| compound | symmetry | method | remark | energy measured from that of the Pm ordering with an unlike-pair fraction of 46% [meV atom⁻¹] |
|---|---|---|---|---|
| As2TeSeBr2 | P1 | r²SCANh | doubtful: it includes the strain energy of another functional's geometry | 89.94 |